First-principles data

- natisite-type TiLi2GeO5: DFT (PBE) cell volume V 200.9 Å³, number of atoms in the cell 18, volume per atom 11.16 Å³
- GaPt2Sc (I4/mmm): r2SCAN meta-GGA cell volume V 126.4 Å³, number of atoms in the cell 8